Computed values

Pb3CdF8 (Pm-3m) | r²SCAN | energy above the hull (EAH): 14 meV/atom | cohesive energy Ec: 3.91 eV atom⁻¹ | crystal density: 7.61 g/cc | DFT+SOC formation energy: -2.430 eV atom⁻¹
PbFeZr(PO4)3 (R3c) | r2SCAN+U | principal component of the electric field gradient at the lead site: -36.7 ×10²¹ V/m² | EFG asymmetry (Pb): 0.00 | principal component of the electric field gradient at the iron site: 0.83 ×10²¹ V/m² | EFG asymmetry (Fe): 0.00 | principal component of the electric field gradient at the zirconium site: -0.27 ×10²¹ V/m² | EFG asymmetry (Zr): 0.00
Cu2InGaTe4 (I-4) | r2SCAN+rVV10 | Pugh's ductility index (B/G): 2.24 | compressional wave velocity: 3.81 km/s | shear wave velocity: 2.01 km/s | mean sound velocity vm: 2.25 km/s | Debye temp.: 220 K | minimum lattice thermal conductivity κ_min: 0.47 W/mK
film of cubic LiGa(111) on orthorhombic Ag2BaSnSe4(100) | r2SCAN+rVV10 (remark: this method failed a lab check: work of separation) | separation work: 1.07 J/m^2
Sc3Hf2Sb3 (P63/mcm) | r²SCAN | imaginary part of the interband dielectric function at 3 eV: 11 | imaginary part of the interband dielectric function at 5 eV: 11
NaPb2OsO6 (P21/c) | r²SCAN | avg. Bader vol. (Na): 7.7 Å³ | avg. Bader vol. (Pb): 19.8 Å³ | avg. Bader vol. (Os): 9.4 Å³ | avg. Bader vol. (O): 13.3 Å³
MgHg3S4 (P-43m), S_Hg, growth conditions most conducive to defect formation | r2SCAN+rVV10 with HSE06 band edges | E_form at the VBM (q = +4): 0.73 eV | E_form at the VBM (q = +3): 0.60 eV | E_form at the VBM (q = +2): 0.69 eV | E_form at the VBM (q = +1): 1.08 eV | E_form at the VBM (q = 0): 1.78 eV | E_form at the VBM (q = -1): 3.03 eV
LaAsP4 (P21/m) | HSE06 + SOC | intrinsic electrical conductivity divided by the relaxation time at room temperature: 7.8e-06 ×10¹⁸ per Ω m s | intrinsic electrical conductivity divided by the relaxation time at 600 K: 0.012 ×10¹⁸ per Ω m s | intrinsic electrical conductivity divided by the relaxation time at 900 K: 0.17 ×10¹⁸ per Ω m s
FeCo7 (P4/mmm) | r²SCAN | d ln μ/d ln V of the magnetic moment μ: 0.42 | bulk modulus (K): 208 GPa
(Bi0.75As0.25)2S3 (Pnma), random solid solution | HSE | computed electronic band gap: 2.10 eV
SrCaMg2Sn2 (P3m1), conduction electrons | r2SCAN + SOC (remark: The undoped crystal's own electrons and holes change the coefficient by 10 μV/K or more up to 10²⁰ per cm³ at 300 K, up to 10²⁰ at 600 K and up to 10²⁰ at 900 K, and the second set's often at heavier doping and lower temperature too. Those values hang on the overlap, and on giving electrons and holes the same relaxation time. r2SCAN can close a real gap. HSE06 gives these bands no gap) | highest power factor normalised by the relaxation time at room temperature: 5.0 ×10¹⁰ W/(m K² s) | highest power factor normalised by the relaxation time at 600 K: 18 ×10¹⁰ W/(m K² s) | highest power factor normalised by the relaxation time at 900 K: 35 ×10¹⁰ W/(m K² s)
YAuSb2 (P4/nmm) | r²SCAN | imaginary part of the interband dielectric function at 3 eV: 16 | imaginary part of the interband dielectric function at 5 eV: 6.7